r2SCAN run on cubic Na10Be4Si4O17 (space group #215) finished: volume = 10.9 Å³ per atom
r2SCAN run on monoclinic CuCrZrS4 (space group #10) finished: electron effective mass m* = 0.55 m_0
r2SCAN run on tetragonal CaZn4Sn3 (space group #123) finished: spectral position of the reflectivity minimum = 620 nm, reflectance at the dip = 56 %
r2SCAN+rVV10 run on LiPd(10-11) on top of CaSb2O6(11-20) (remark: this method failed a lab check: work of separation) finished: work of separation = 2.43 J/m²
rev-vdW-DF2 run on β-tin(II) selenide (space group #63) finished: total magnetic moment per atom = 0.00 μB per atom
r2SCAN run on tetragonal Sr2CaAg2 (space group #127) finished: density of states at the Fermi energy = 0.74 per eV per atom
PBEsol run on monoclinic titanium sesquisulfide (space group #12), constrained to the Sc2S3 lattice finished: calculated bandgap energy = 0.00 eV
r2SCAN run on Be2TeSe (space group I-42d), at 600 K finished: cubic-to-harmonic force ratio in percent at classical thermal displacements = 23, 4ph percentage of the scattering rate of heat-carrying modes = 16, Wigner coherence term as a percentage of total κL = 1
r2SCAN run on monoclinic SrSnV2O8 (space group #15), self-trapped hole (STH) finished: polaron self-trapping energy = 0.51 eV, level position above the VBM = 1.41 eV, distortion energy E_dist = 0.90 eV, migration barrier = 0.22 eV
r2SCAN run on orthorhombic Ca2Pd2ZnGa (space group #72) finished: ε2^inter(0.5 eV) = 89, ε2^inter(0.75 eV) = 53, ε2^inter(1 eV) = 33, ε2^inter(1.25 eV) = 21, ε2^inter(1.5 eV) = 16, ε2^inter(2 eV) = 11
PBEsol run on TiNbCr4 (space group F-43m) finished: DOS near EF (about ±0.2 eV) = 0.670 states/eV per atom
r2SCAN run on rhombohedral Ba2Sc2Mg15 (space group #166) finished: Drude plasma energy ħΩ_p = 2.67 eV, RMS Fermi velocity = 3.45 ×10⁵ m/s, product of resistivity and mean free path = 26.2 ×10⁻¹⁶ Ω m², minimum plasma energy ħω_p = 2.66 eV, max. plasma freq. = 2.67 eV, electrical resistivity times electron mean free path (ρ·λ) for transport along the best axis = 26.1 ×10⁻¹⁶ Ω m²
r2SCAN run on MgRh6SiAs3 (space group P-6m2) finished: highest ν_NQR(As) = 30.9 MHz
r2SCAN run on orthorhombic LiCa2Ge3 (space group #58) finished: Drude plasma energy ħΩ_p = 2.65 eV, RMS Fermi velocity = 6.06 ×10⁵ m/s, product of resistivity and mean free path = 42.7 ×10⁻¹⁶ Ω m², minimum plasma energy ħω_p = 0.68 eV, max. plasma freq. = 4.08 eV, electrical resistivity times electron mean free path (ρ·λ) for transport along the best axis = 18.1 ×10⁻¹⁶ Ω m²
r2SCAN run on tetragonal CaNi2Sb2 (space group #129) finished: CIELAB lightness = 68, CIELAB a* = 4, b* (CIELAB color) = 4, CIELAB chroma C* = 6
r2SCAN run on tetragonal Mg3PdAu4 (space group #123) finished: interband ε2 averaged over 800–2500 nm = 36
r2SCAN run on tetragonal CoPt3 (space group #123) finished: optical reflectivity R at 450 nm = 67 %, optical reflectivity R at 550 nm = 71 %, optical reflectivity R at 633 nm = 71 %, optical reflectivity R at 650 nm = 72 %
r2SCAN run on tetragonal Gd2RuPt (space group #123) finished: optical dielectric constant (real part, 633 nm) = -2.2, ε″(633 nm) = 21
r2SCAN run on hexagonal Y2IrSi3 (space group #194) finished: unscreened Drude ħω_p = 2.80 eV, energy of the lowest plasmon mode = 16.77 eV, αs (opaque sample) = 49 %, daylight transmittance of a 10 nm film = 26 %, width of the hyperbolic frequency range = 0.00 eV, interband ε2 averaged over 800–2500 nm = 25
r2SCAN run on orthorhombic YAu2Al5 (space group #71) finished: ε2^inter(3 eV) = 18, ε2^inter(5 eV) = 5.6
r2SCAN run on (110) orthorhombic V3GaC surface (space group #63), film 5.7 angstroms in thickness finished: average nearest-neighbor distance = 2.042 Å, slab thickness between the outermost nuclei = 4.599 Å, shortest nearest-neighbor distance = 1.862 Å
r2SCAN run on orthorhombic Al5P3Se3 (space group #25) finished: distance between the nearest aluminum and selenium atoms = 2.32 Å, distance between the nearest aluminum and phosphorus atoms = 2.36 Å
r2SCAN run on TaNiIr (space group C2/m) finished: spectral position of the reflectivity minimum = 480 nm, reflectance at the dip = 51 %
r2SCAN with HSE06 band edges run on triclinic MgGe2O5 (space group #2), magnesium on the germanium site (Mg_Ge), Wyckoff position 1b at (0, 0, 0.5), most favourable chemical potential limit for the defect finished: formation energy (charge +1, Fermi level at VBM) = 3.60 eV, formation energy (charge -1, Fermi level at VBM) = 4.94 eV, formation energy (charge -2, Fermi level at VBM) = 6.58 eV